Computed values

Q: What does r²SCAN+rVV10 give for Ir(001) on HfSiO4(100) (zircon structure) (remark: this method failed a lab check: a work of adhesion's change between two substrates)?
A: The work of separation is 1.26 J/m², the W_adh (upper limit 2 × metal surface energy) is 1.26 J/m² and the Young's contact angle is 130 °.